DFT results

Compound; Space group; System; Functional; Remark; Result
AlInP2 (112) [zincblende (110)] grown on Si (110), lattice match 2; -; -; r²SCAN+rVV10; -; "work of separation 2.67 J/m²; shortest distance across 2.27 Å; interface dipole -0.372 eV"
Y3Cu2Ga; P-3m1; -; r2SCAN meta-GGA; -; "mean Bader basin volume (Y) 16.8 Å³; mean Bader basin volume (Cu) 24.8 Å³; mean Bader basin volume (Ga) 29.1 Å³"
Au3NbSe2Te2; Cmm2, #35; in the Ag3NbSe2Te2 lattice; DFT (PBEsol); without LO-TO splitting; highest zone-center phonon frequency 273 cm-1
Ta2SnMoS6Se2; Pm, #6; superlattice period 1 + 1; HSE06 hybrid DFT; -; calculated band gap 0.00 eV
Sr4PbI4; C2/m; -; r²SCAN+rVV10; without LO-TO splitting; highest zone-center phonon frequency 139 cm-1
Ta3C2; P-3m1, #164; -; r2SCAN meta-GGA; -; "field gradient Vzz (C) 0.42 ×10²¹ V/m²; field gradient's asymmetry (C) 0.00"
C20H10F2N2O2; P-1; -; r²SCAN+rVV10; -; "quadrupole coupling size (N) 3.87 MHz; highest NQR line (N) 3.07 MHz; field gradient Vzz (F) 27.9 ×10²¹ V/m²; field gradient's asymmetry (F) 0.16"
AgPb4O4Cl; P4/n; -; r²SCAN+rVV10; -; "electrons per atom (filled shells, Ag 4d) 9.9; band centre from the valence band top (filled shells, Ag 4d) -2.07 eV; electrons per atom (filled shells, Pb 6s) 1.7; band centre from the valence band top (filled shells, Pb 6s) -5.97 eV; electrons per atom (filled shells, Pb 6p) 1.2; band centre from the valence band top (filled shells, Pb 6p) -2.63 eV"
Tl2SbBi; F-43m, #216; -; r2SCAN meta-GGA; -; volume 39.3 Å³/atom
Cd3Hg2S4Te; Imm2, #44; (100) biaxial strain, ε = -1.5%; r2SCAN meta-GGA; without LO-TO splitting; highest zone-center phonon frequency 274 cm-1
β-Ga2O3/β-AlInxGa1−xO3 (x = 0.5), coherently strained to (001)-oriented β-In0.25Ga1.75O3; -; -; a dielectric-dependent hybrid + spin-orbit coupling; -; "electron barrier from the first layer into the second 0.235 eV; calculated first layer's gap 4.80 eV; calculated second layer's gap 5.10 eV"
Al2CS; I-42d, #122; (110) surface, 7.1 Å thin film; HSE06 hybrid DFT; -; calculated smallest direct gap 2.401 eV
IrOF2; Pca21, #29; -; r²SCAN+rVV10; -; "exfoliation energy 20.5 meV/Å²; exfoliation energy 31 meV/atom; exfoliation energy from a better stacking 20.9 meV/Å²; layer states at Fermi level 0.36 per eV per atom; layer work function 8.66 eV"
BaSc4O6; Cmcm, #63; -; r2SCAN meta-GGA; -; "shear modulus 80 GPa; Young's modulus 205 GPa"
Ca2MgH6; P-3m1; -; PET-OMat-S (machine-learned potential); -; bulk modulus 51 GPa
C3H10CdCl2O2S; Pna21; -; r²SCAN+rVV10; -; "nearest neighbours (H–O) 0.99 Å; nearest neighbours (H–C) 1.09 Å; nearest neighbours (O–S) 1.54 Å; nearest neighbours (Cd–O) 2.35 Å; nearest neighbours (Cd–Cl) 2.58 Å"
Ca3(BH4)3(BO3); Cmc21; -; r2SCAN meta-GGA; -; "elastic constant (C11) 84.3 GPa; elastic constant (C12) 34.0 GPa; elastic constant (C13) 33.5 GPa; elastic constant (C22) 81.9 GPa; elastic constant (C23) 28.3 GPa; elastic constant (C33) 91.8 GPa"
rock-salt BaS; Fm-3m; -; rev-vdW-DF2; -; "isotropic shear modulus 25.8 GPa; isotropic Young's modulus 65.1 GPa; isotropic Poisson's ratio 0.260; elastic constant C11 104 GPa; elastic constant C12 16.1 GPa; elastic constant C13 16.1 GPa"
Zr3ZnGa3; Cmcm; (114) surface; r2SCAN meta-GGA; -; work function 4.25 eV
M-type GdTaO4; C2/c; -; DFT (PBEsol); without LO-TO splitting; highest zone-center phonon frequency 797 cm-1
willemite-II silicon nitride; -; neutral V_N, 28-atom supercell, N-rich conditions; r²SCAN+D3(BJ); doubtful: it includes the strain energy of another functional's geometry; formation energy 5.93 eV
B20 RuGe; P213; (111) surface, ending in Ru over 3 Ge, from the bulk band edges; HSE06 hybrid DFT; -; surface ionization energy 4.68 eV
Ti8RhCu3; P4/mmm, #123; -; r2SCAN meta-GGA; -; "colour CIELAB (L*) 83; colour CIELAB (a*) -4; colour CIELAB (b*) 4; colour CIELAB (C*) 6"
Sn3As4; P-43m, #215; -; r²SCAN+rVV10; -; distance to the next valence band 0.00 eV